GaAlCO (space group Pmm2, orthorhombic); SCAN+rVV10; energy of mixing from Al2CO and Ga2CO in the P-4m2 structure: -12.78 meV/atom